Crystal; Space group; Method; Result
Ga3PAs2; P3m1; PBEsol; "volume of the unit cell 130.8 Å³; number of formula units Z 1"
NaAuC2N2; R-3; PBE; "conventional cell volume (hexagonal axes) 997.3 Å³; number of atoms in the cell 54; volume per atom 18.47 Å³"
Mg1 Mn4 S8; R-3m, rhombohedral; r2SCAN; "cell volume (hexagonal axes, Z = 3) 751.1 Å³; volume per atom 19.26 Å³"
TiNbW2Al12; I4/mmm; PBEsol; "volume of the unit cell 485.2 Å³; number of atoms in the cell 32; volume per atom 15.16 Å³"
Hg8 S6 Se1 Te1; Pm, monoclinic; r2SCAN; "unit cell volume (16 atoms) 442.8 Å³; volume per atom 27.67 Å³"
C2 In1 Si1 V4; P-6m2, hexagonal; r²SCAN+D3(BJ)-ATM; "cell volume 96.79 Å³; number of atoms in the cell 8; volume per atom 12.10 Å³"
Au7 Ga5 Y1; Imm2, orthorhombic; r2SCAN; volume of the conventional unit cell (26 atoms) 465.1 Å³
S2 Se1 Te1 W2; Imm2, orthorhombic; rev-vdW-DF2; cell volume (24 atoms) 491.4 Å³